{"compound": "tetragonal MnGa2", "space_group": "P4/mmm", "method": "r2SCAN", "unit cell volume [Å³]": 48.09, "number of formula units Z": 1, "volume per atom [Å³]": 16.03}
{"compound": "orthorhombic Rb2PdCr2Te4", "space_group": "Fddd", "method": "r2SCAN+rVV10", "unit cell volume (72 atoms) [Å³]": 2343, "volume per atom [Å³]": 32.54}
{"compound": "orthorhombic MnFe2Ga", "space_group": "Immm", "method": "PBEsol", "unit cell volume (8 atoms) [Å³]": 92.53}
{"compound": "tetragonal dipotassium tetrabromopalladate", "space_group": "P4/mmm", "method": "SevenNet-l3i5 (machine-learned potential)", "unit cell volume (7 atoms) [Å³]": 253.7}
{"compound": "orthorhombic barium titanium oxide", "method": "WC", "unit cell volume [Å³]": 127.9, "number of atoms in the cell": 10}
{"compound": "trigonal MgZn5S3Te3", "space_group": "P3m1", "method": "r2SCAN", "unit cell volume (12 atoms) [Å³]": 295.0, "volume per atom [Å³]": 24.59}
{"compound": "Na3AsS3", "space_group": "P213", "method": "r2SCAN", "unit cell volume (Z = 4) [Å³]": 617.1, "volume per atom [Å³]": 22.04}
{"compound": "trigonal BaMoAsO6", "space_group": "P-31c", "method": "r2SCAN", "unit cell volume (Z = 2) [Å³]": 261.6}
{"compound": "TiMo5Ir2", "space_group": "P-4m2", "method": "PBEsol", "unit cell volume (Z = 1) [Å³]": 120.5}
{"compound": "orthorhombic BiMg2VO6", "space_group": "Cmcm", "method": "r2SCAN+rVV10", "unit cell volume (Z = 4) [Å³]": 523.2, "volume per atom [Å³]": 13.08}
{"compound": "monoclinic Ba3Sr3S2Se4", "space_group": "Cm", "method": "MACE-MPA-0+D3(BJ) (machine-learned potential)", "unit cell volume (Z = 2) [Å³]": 769.6}
{"compound": "orthorhombic Ag2Al", "space_group": "Cmmm", "method": "SevenNet-l3i5 (machine-learned potential)", "unit cell volume (Z = 4) [Å³]": 206.5, "volume per atom [Å³]": 17.21}
{"compound": "trigonal Nb2Os", "space_group": "P-3m1", "method": "OFR2", "unit cell volume (Z = 1) [Å³]": 48.58, "volume per atom [Å³]": 16.19}
{"compound": "monoclinic InGaP2", "space_group": "Cm", "method": "PET-MAD-S 1.6 (machine-learned potential)", "unit cell volume [Å³]": 547.8, "number of formula units Z": 6}
{"compound": "orthorhombic In2TaVO8", "space_group": "Amm2", "method": "PBEsol", "unit cell volume (24 atoms) [Å³]": 339.9}
{"compound": "trigonal Sr5NbV3O15", "space_group": "P3m1", "method": "HSE06", "unit cell volume [Å³]": 292.5, "number of atoms in the cell": 24}
{"compound": "triclinic Ti3Br2Cl4", "space_group": "P1", "method": "PET-OMat-S+D3(BJ) (machine-learned potential)", "unit cell volume [Å³]": 181.7, "number of atoms in the cell": 9}
{"compound": "tetragonal Mg(VO)2(PO4)2·4H2O", "space_group": "I4/m", "method": "r2SCAN+U", "unit cell volume (54 atoms) [Å³]": 524.3, "volume per atom [Å³]": 9.710}
{"compound": "tetragonal WMn2Ni9", "space_group": "P4/mmm", "method": "r2SCAN", "unit cell volume [Å³]": 136.3, "number of formula units Z": 1}
{"compound": "GdNi2Si3", "space_group": "I4/mmm", "method": "PBE+U", "unit cell volume [Å³]": 371.0, "number of formula units Z": 4}
{"compound": "layered lithium niobite", "method": "r2SCAN", "unit cell volume (8 atoms) [Å³]": 76.17, "volume per atom [Å³]": 9.522}
{"compound": "monoclinic CuNi3Sn3", "space_group": "Cm", "method": "PET-OMat-S (machine-learned potential)", "unit cell volume [Å³]": 238.7, "number of atoms in the cell": 14}
{"compound": "tetragonal Hf5SiN8", "space_group": "I-4", "method": "PBE", "unit cell volume [Å³]": 367.7, "number of atoms in the cell": 28}
{"compound": "CaRhSi", "space_group": "P4/nmm", "method": "r2SCAN", "unit cell volume (Z = 2) [Å³]": 117.2}